Within r2SCAN+rVV10, a film of PtSn<sub>2</sub>(110) on silver aluminum telluride (101) is found to have a shortest distance across the interface of 2.69 Å and an interfacial dipole shift of -0.14 eV.